Computed values

Formula, Symmetry, Method, Remark, Total magnetic moment [μB per formula unit]
CoCuAl₂, P4/mmm, LAK, other calculations of this phase find no net moment, 0.74